Computed values

Crystal & Space group & Case & Functional & Remark & Result & experimental value \\
\hline
M′-type SmTaO₄ & - & - & DFT-r2SCAN & - & ρ 8.50 g/cc; ΔE vs. competing phases -67 meV atom⁻¹ & SmTaO4 (C2/c): density = 8.55 g/cm³ (X-ray diffraction) \\
trigonal Sr₃Al₂SbO₉ & P-3m1, #164 & - & DFT-r2SCAN & metallic, and in good metals electrons carry most of the heat & Pugh's ratio B/G 1.62; longitudinal sound velocity 7.50 km/s; shear sound velocity 4.36 km/s; average acoustic velocity 4.84 km/s; characteristic Debye temperature Θ 638 K; minimum lattice contribution to the thermal conductivity 1.8 W/(m K) & - \\
Cd4SnSe5 & I4/mmm & - & PET-MAD-S 1.6 (machine-learned potential) & - & enthalpy of formation -0.6 eV/atom & - \\
Ba4Ti2IrO10 & Cmce & - & DFT-HSE06 & - & theoretical direct gap Eg^dir 1.59 eV & - \\
orthorhombic ScCu₂Zn₁₀ & Fmmm, #69 & - & DFT-r2SCAN & - & plasma energy 5.33 eV; √⟨v_F²⟩ 6.72 ×10⁵ m/s; bulk resistivity × electron mean free path 12.7 ×10⁻¹⁶ Ω m²; minimum plasma energy ħω_p 5.04 eV; Drude plasma energy (maximum over directions) 5.79 eV; electrical resistivity times electron mean free path (ρ·λ) for transport along the best axis 11.7 ×10⁻¹⁶ Ω m² & - \\
tetragonal CaCu₃Si & I4mm, #107 & - & PET-OMat-S (machine-learned potential) & - & C44 25.28 GPa; ν (Hill average) 0.383; isotropic aggregate VP 4.634 km/s; transverse sound velocity vt of the polycrystalline aggregate 2.021 km/s; elastic-constant Debye temperature TD 266.6 K & - \\
Li2RuNbO6 & R3 & (01-15) surface & DFT-r2SCAN & - & surface energy 1.2 J m-2 & - \\
γ-TiAl & - & - & optB88-vdW & - & isotropic modulus of rigidity 68.0 GPa; polycrystalline Young's modulus E 170 GPa; ν_iso 0.253; C11 199 GPa; C12 62.0 GPa; C13 84.8 GPa & TiAl (γ, P4/mmm): shear modulus = 70.1 GPa, Young's modulus = 175 GPa, Poisson's ratio = 0.238 \\